Computed values

Q: What does DFT-r2SCAN give for the (0 1 1) surface plane of orthorhombic SrSi₆N₈ (space group Imm2)?
A: The surface energy per unit area is 2.36 J m⁻².

Q: What does r²SCAN+rVV10 with HSE06 band edges give for rock salt-structured MgO(110) covered by Rh(001)?
A: The Φ_Bn is 3.29 eV.

Task: estimate the GFN1-xTB (tight binding) result for In4GaN5 (space group I-4) (+1.2% biaxial strain in the (001) plane).
Answer: energy relative to the unstrained structure 1.551 meV per atom and average in-plane stress (tensile positive) 1.262 GPa

Task: estimate the DFT-r2SCAN result for tetragonal La₈RhPd₅ (space group I-4).
Answer: mass density 7.54 g/cm^3

Task: estimate the DFT-r2SCAN result for hexagonal MoSi₂ (T/K = 600).
Answer: phonon thermal conductivity 9.5 W/m-K, lattice thermal conductivity without isotope scattering 9.9 W/m-K, κ_L at 100 nm grain size 7.2 W/m-K, lattice thermal diffusivity 3.2 mm²/s, heat capacity at constant volume (C_v) 2.98 MJ/(m³ K) and anharmonic phonon line width in % of frequency (heat-capacity-weighted average) 1.0

Q: What does DFT-PBEsol give for triclinic CsGeTaS₅ (space group P-1) (at a pressure of 2 GPa) (remark: doubtful)?
A: The m_e* is 0.31 mₑ.

Q: What does r²SCAN + spin-orbit coupling give for conduction-band electrons in tetragonal KSn₂Cl₅ (space group I4/mcm)?
A: The thermoelectric power at 600 K and a carrier density of 1e+18 cm⁻³ is -599 μV K⁻¹, the thermoelectric power at 600 K and a carrier density of 1e+19 cm⁻³ is -402 μV K⁻¹, the thermoelectric power at 600 K and a carrier density of 1e+20 cm⁻³ is -212 μV K⁻¹ and the thermoelectric power at 600 K and a carrier density of 1e+21 cm⁻³ is -102 μV K⁻¹.

Q: What does DFT-r2SCAN give for orthorhombic Rh₂SiSb (space group Pmc2₁)?
A: The resistivity–mean free path product along the worst axis is 54.1 ×10⁻¹⁶ Ω m².

Task: estimate the DFT-r2SCAN result for tetragonal Zr₅Ru₄Cu (space group P4/mmm).
Answer: unscreened free-carrier plasma energy ħω_p 3.93 eV, minimum unscreened plasma energy over polarizations 2.87 eV, lowest-energy plasmon 12.51 eV, solar absorptivity of the opaque material 44 %, T_lum (film thickness 10 nm) 23 % and spectral extent of optical hyperbolicity 0.00 eV

Q: What does DFT-r2SCAN give for the (1 1 1) surface plane of B2 RuGa (space group Pm-3m) (top layer half a layer of Ru, then Ga)?
A: The direction-averaged surface stress (tensile positive) is 2.2 N/m.

Q: What does r²SCAN+rVV10 give for tetragonal Ca₂EuSbBr₃ (space group P4/mmm)?
A: The electron DOS effective mass is 0.87 mₑ, the 300 K effective density of conduction-band states N_C is 2e+19 per cm³, the CB1–CB2 separation within the CBM spin channel is 0.00 eV, the hole mass is 11 mₑ, the hole density-of-states effective mass is 4.6 mₑ and the valence-band effective DOS at 300 K is 2.5e+20 per cm³.

Q: What does DFT-HSE06 give for monoclinic C₆H₆Cl₂CuN₄ (space group P2₁)?
A: The calculated minimum direct band gap is 2.88 eV.

Q: What does DFT-r2SCAN give for trigonal Rh₇Pt₂ (space group P-31m)?
A: The reflectivity at 450 nm is 77 %, the reflectivity at 550 nm is 82 %, the reflectivity at 633 nm is 82 % and the reflectivity at 650 nm is 82 %.

Task: estimate the r²SCAN+rVV10 result for monoclinic Au₃(AsF₆)₂F₆ (space group P2₁/c).
Answer: mean atomic volume 13.4 Å³/atom

Task: estimate the DFT-HSE06 result for monoclinic K₃Nd₂YSe₆ (space group C2/m) (remark: 4f levels left out).
Answer: calculated energy gap 2.67 eV

Q: What does DFT-r2SCAN give for a vacancy–yttrium defect pair (V_{Ca}–Y_{Ca}) in cubic CaF₂ (space group Fm-3m)?
A: The E(0/−) - E_VBM is 0.53 eV.

Task: estimate the vdW-DF result for orthorhombic IrCo₂Cu₂Al (space group Imm2) (remark: doubtful: it includes the strain energy of another functional's geometry).
Answer: formation energy from the elements 0.01 eV atom⁻¹

Q: What does HSE06 + spin-orbit coupling give for holes in orthorhombic NaLi₃Si₆ (space group Pnma)?
A: The maximum PF/τ at 300 K is 3.6 ×10¹⁰ W/(m K² s) and the maximum PF/τ at 600 K is 9.0 ×10¹⁰ W/(m K² s).

Task: estimate the r²SCAN+rVV10 result for monoclinic K₃AgPu₂Se₆ (space group C2/m).
Answer: mean atomic volume 28.4 Å³/atom

Task: estimate the DFT-r2SCAN result for the (1 0 0) surface plane of tetragonal Co₃NiCu₃ (space group I4mm) (3.7-Å-thick slab).
Answer: near-Fermi-level density of states (DOS, window half-width ≈ 0.2 eV) 0.731 states/eV per atom, degree of spin polarisation around E_F -58.28 % and maximum local spin moment 2.104 μ_B

Task: estimate the r²SCAN with HSE06 band edges result for F on O's site in Bi3InO6 (space group R-3) (site 18f at 0.06 0.2 0.39, in the growth that favours it most).
Answer: formation energy for E_F in the middle of the band gap 0.05 eV

Task: estimate the DFT-HSE06 result for triclinic C₈H₈NO₉Pr (space group P-1) (remark: 4f levels left out).
Answer: calculated energy gap 3.63 eV

Q: What does DFT-r2SCAN give for cubic Mg₃Rh₂Si (space group Fd-3m)?
A: The plasma frequency ω_p is 2.55 eV, the root mean square (RMS) electron velocity on the Fermi surface is 3.14 ×10⁵ m/s and the ρλ is 26.3 ×10⁻¹⁶ Ω m².

Q: What does r²SCAN+U give for monoclinic LiMn(SO₄)(OH) (space group P2₁/c)?
A: The O a-axis RMS displacement at 298 K is 0.107 Å, the root mean square displacement (RMSD) of O along the crystallographic b axis at 298 K is 0.107 Å and the 298 K rms displacement ⟨u_c²⟩^(1/2) of oxygen atoms is 0.111 Å.